{"formula": "Ga2Ni2LaMg", "sg": "P-3m1", "xc": "DFT (r2SCAN)", "volume of the conventional unit cell (6 atoms) [Å³]": 107.8}
{"formula": "CuYP2", "sg": "I-4m2", "xc": "DFT-PBEsol", "volume of the conventional unit cell (Z = 2) [Å³]": 136.4}
{"formula": "titanite-type CaSi2O5", "xc": "rev-vdW-DF2", "volume of the conventional unit cell [Å³]": 325.1, "number of formula units Z": 4, "volume per atom [Å³]": 10.16}
{"formula": "Na2TiF6", "sg": "P-31m", "xc": "DFT-PBEsol", "volume of the conventional unit cell (9 atoms) [Å³]": 116.6}
{"formula": "hibonite (Al12CaO19)", "xc": "DFT (r2SCAN)", "volume of the conventional unit cell (64 atoms) [Å³]": 584.3}
{"formula": "TaCsB2O6", "sg": "Amm2", "xc": "r²SCAN+rVV10", "volume of the conventional unit cell (Z = 2) [Å³]": 290.2}
{"formula": "Rh2BaGe2", "sg": "I4/mmm", "xc": "DFT (r2SCAN)", "volume of the conventional unit cell (10 atoms) [Å³]": 214.0, "volume per atom [Å³]": 21.40}
{"formula": "GaIn3P2Sb2", "sg": "C2", "xc": "DFT (r2SCAN)", "volume of the conventional unit cell [Å³]": 455.8, "number of formula units Z": 2}
{"formula": "PtSnTiTe6", "sg": "R3", "xc": "r²SCAN+D3(BJ)", "volume of the conventional unit cell (hexagonal axes, Z = 3) [Å³]": 770.2, "volume per atom [Å³]": 28.53}
{"formula": "Ti2Hf2SbAs", "sg": "I4mm", "xc": "DFT (r2SCAN)", "volume of the conventional unit cell [Å³]": 224.2, "number of formula units Z": 2}
{"formula": "2H-CuAlO2", "xc": "DFT-PBEsol", "volume of the conventional unit cell (8 atoms) [Å³]": 79.24}
{"formula": "SrScPt2Ga4", "sg": "Amm2", "xc": "DFT (r2SCAN)", "volume of the conventional unit cell (16 atoms) [Å³]": 298.1}
{"formula": "Y2AuGe", "sg": "Amm2", "xc": "DFT-PBEsol", "volume of the conventional unit cell (Z = 2) [Å³]": 184.0}
{"formula": "RuTa2", "sg": "I4/mmm", "xc": "DFT (LDA)", "volume of the conventional unit cell (Z = 2) [Å³]": 94.96, "volume per atom [Å³]": 15.83}
{"formula": "GaAlY6N8", "sg": "C2/m", "xc": "SevenNet-l3i5 (machine-learned potential)", "volume of the conventional unit cell [Å³]": 429.2, "number of formula units Z": 2, "volume per atom [Å³]": 13.41}
{"formula": "Ag2SrTe2", "sg": "I4/mmm", "xc": "PET-OMAD-S+D3(BJ) (machine-learned potential)", "volume of the conventional unit cell [Å³]": 250.5, "number of atoms in the cell": 10}
{"formula": "Al5NiRu5Nb", "sg": "I-4m2", "xc": "DFT-PBEsol", "volume of the conventional unit cell [Å³]": 320.9, "number of formula units Z": 2, "volume per atom [Å³]": 13.37}
{"formula": "NaLiPbGeCl6", "sg": "R3", "xc": "hybrid DFT (HSE06)", "volume of the conventional unit cell (hexagonal axes, 30 atoms) [Å³]": 861.3}
{"formula": "NbTaSc2O8", "sg": "P-1", "xc": "SevenNet-0+D3(BJ) (machine-learned potential)", "volume of the conventional unit cell [Å³]": 144.8, "number of formula units Z": 1}
{"formula": "Y2IrAgC", "sg": "P4/mmm", "xc": "DFT-PBEsol", "volume of the conventional unit cell (Z = 1) [Å³]": 94.19}
{"formula": "AuCuBa2O4", "sg": "P4/mmm", "xc": "DFT (r2SCAN)", "volume of the conventional unit cell (8 atoms) [Å³]": 134.8}
{"formula": "Ba6ZrO8", "sg": "Fm-3m", "xc": "B3PW91", "volume of the conventional unit cell [Å³]": 1250, "number of formula units Z": 4}
{"formula": "IrTiSi4", "sg": "Amm2", "xc": "DFT (r2SCAN)", "volume of the conventional unit cell (12 atoms) [Å³]": 166.6}
{"formula": "Au2TlRbI4", "sg": "I222", "xc": "hybrid DFT (HSE06)", "volume of the conventional unit cell (16 atoms) [Å³]": 699.9}
{"formula": "ReAgNaCl6", "sg": "P-31c", "xc": "r²SCAN+rVV10", "volume of the conventional unit cell (18 atoms) [Å³]": 420.5}
{"formula": "Fe2CuTlSe2S2", "sg": "I-4m2", "xc": "DFT (r2SCAN)", "volume of the conventional unit cell (16 atoms) [Å³]": 352.5}
{"formula": "AlGaNP", "sg": "Cm", "xc": "DFT (LDA)", "volume of the conventional unit cell (Z = 4) [Å³]": 237.4}
{"formula": "NaAg4Br5", "sg": "I4/mmm", "xc": "hybrid DFT (HSE06)", "volume of the conventional unit cell [Å³]": 502.0, "number of formula units Z": 2}
{"formula": "NdNaSe2", "sg": "R-3m", "xc": "SevenNet-l3i5 (machine-learned potential)", "volume of the conventional unit cell (hexagonal axes) [Å³]": 335.1, "number of atoms in the cell": 12, "volume per atom [Å³]": 27.93}
{"formula": "Mo3Nb2Ta", "sg": "P2/m", "xc": "DFT (r2SCAN)", "volume of the conventional unit cell (Z = 1) [Å³]": 99.95}
{"formula": "Ir", "xc": "GFN1-xTB (tight binding)", "volume of the conventional unit cell [Å³]": 61.03, "number of atoms in the cell": 4}
{"formula": "NbTmTb2O7", "sg": "Cm", "xc": "DFT-PBE", "volume of the conventional unit cell [Å³]": 297.2, "number of formula units Z": 2}